We ran G0W0@r2SCAN, before the exciton on NdO$_2$H$_2$F in P2$_1$/m, No. 11 (remark: 4f levels left out) and found that its computed G0W0 band gap without excitonic effects is 7.70 eV.
We ran G0W0@r2SCAN, before the exciton on Tl2SnO3 in Pnma and found that its computed G0W0 band gap without excitonic effects is 2.32 eV.
We ran G0W0@r2SCAN, before the exciton on CaSrSi in Pnma, No. 62 and found that its computed G0W0 band gap without excitonic effects is 1.00 eV.
When zinc azide (Zn(N$_3$)$_2$) in C2, No. 5 is calculated with G0W0@r2SCAN, before the exciton, the computed G0W0 band gap without excitonic effects is 6.70 eV.
When ThTa2O7 in Imma is calculated with G0W0@r2SCAN, before the exciton, the computed G0W0 band gap without excitonic effects is 5.11 eV.